BiSbTe in P3m1, pair: Bi Sb by PET-MAD, in a cluster expansion on structures that the potential relaxed and DFT didn't (remark: not scaled to DFT) → ordering energy from an MLIP-based cluster expansion, scaled to DFT 39 meV atom⁻¹